DFT results

GaGe7Hf4 in I-4m2
functional: r2SCAN meta-GGA
field gradient Vzz (Ga): -5.83 ×10²¹ V/m²
field gradient's asymmetry (Ga): 0.00
quadrupole coupling size (Ga): 24.1 MHz
highest NQR line (Ga): 12.0 MHz

Br2Na4O in I4/mmm
functional: r2SCAN meta-GGA
field gradient Vzz (O): 0.64 ×10²¹ V/m²
field gradient's asymmetry (O): 0.00
quadrupole coupling size (O): 0.395 MHz
highest NQR line (O): 0.119 MHz
field gradient Vzz (Br): -0.28 ×10²¹ V/m²
field gradient's asymmetry (Br): 0.00

Pt2Si2U in C2/m
functional: r2SCAN meta-GGA
field gradient Vzz (Si): -1.13 ×10²¹ V/m²

Ge5La8Si in I-4
functional: r2SCAN meta-GGA
field gradient Vzz (Si): 1.74 ×10²¹ V/m²
field gradient's asymmetry (Si): 0.00